DFT results

MACE-MPA-0 (machine-learned potential) run on BiSb5WO12 in P1 finished: unit cell volume (19 atoms) = 325.6 Å³, volume per atom = 17.14 Å³
hybrid DFT (HSE06) run on TiIrZnCu in F-43m finished: volume of the unit cell = 223.9 Å³, number of formula units Z = 4
DFT (PBEsol) run on Ga4PAs3 in R3m finished: unit-cell volume (hexagonal axes) = 527.9 Å³, number of formula units Z = 3
DFT (r2SCAN) run on FeF4 in I41/amd finished: unit-cell volume (40 atoms) = 552.4 Å³
hybrid DFT (HSE06) run on Co2NiGe2 in R3m finished: cell volume V (hexagonal axes) = 174.9 Å³, number of atoms in the cell = 15, volume per atom = 11.66 Å³
DFT (r2SCAN) run on Cu7Sn2S8 in F-43m finished: unit cell volume (68 atoms) = 1284 Å³
BEEF-vdW run on LaPdMnGe2 in I-4m2 finished: conventional cell volume (10 atoms) = 198.8 Å³, volume per atom = 19.88 Å³
DFT (PBEsol) run on vacancy-ordered double perovskite Cs2TeBr6 in Fm-3m finished: unit cell volume (36 atoms) = 1288 Å³
DFT (PBEsol) run on FeCoZn in P63/mmc finished: cell volume V (6 atoms) = 68.84 Å³, volume per atom = 11.47 Å³
hybrid DFT (HSE06) run on Fe2Zn3 in P-3m1 finished: conventional cell volume (5 atoms) = 78.80 Å³, volume per atom = 15.76 Å³
r2SCAN+rVV10 run on BiAuHfTe4 in Cm finished: cell volume V = 444.1 Å³, number of atoms in the cell = 14
r2SCANh run on Fr3(TeO3)At in P3 finished: conventional cell volume (Z = 1) = 328.0 Å³, volume per atom = 41.00 Å³